{"formula": "Al₇Li", "sg": "Fm3̄m", "case": "spin-orbit: if heavy", "xc": "r²SCAN with the coupling to phonons", "linear specific heat coefficient γel (r2SCAN, incl. any SOC correction) [mJ/(mol K²)]": 8.74}